DFT results

compound	space group	case	functional	result
CdBrF	Pnma	-	HSEsol	mean atomic volume 23 Å³ per atom
Ba2CdH6	Fm-3m	gap: own, wavelength: 589, thickness: 500	DFT-r2SCAN	computed Kane energy E_P of the lowest direct interband transition 2.00 eV
rhombohedral NaN3	-	-	AM05	average electron effective mass 1.51 m₀
Mo3Si4	I4/mmm	-	DFT-PBEsol	mean atomic volume 14 Å³ per atom